Calculated properties

formula & space group & case & functional & remark & result \\
\hline
BST 50/50 & No. 99 & +1.6% (001) biaxial strain & rigid-ion Morse (force field) & doubtful & total energy per atom referenced to zero strain 4.405 meV per atom; average in-plane stress (tensile positive) 3.446 GPa \\
MoTaN & No. 129 & +1% strain applied along the [001] axis & PET-OMAD-S (machine-learned potential) & - & total energy per atom referenced to zero strain 1.795 meV per atom; σ_uniaxial (tensile > 0) 4.652 GPa \\
Mg2BeZn2Te5 & I-4m2 & -0.8% uniaxial strain along [110] & GGA-PBEsol & - & total energy per atom referenced to zero strain 0.241 meV per atom; σ_uniaxial (tensile > 0) -0.275 GPa \\
Ge6Se5Te & No. 12 & +3% strain applied along the [100] axis & GGA-PBEsol & - & total energy per atom referenced to zero strain 4.586 meV per atom; σ_uniaxial (tensile > 0) 2.313 GPa \\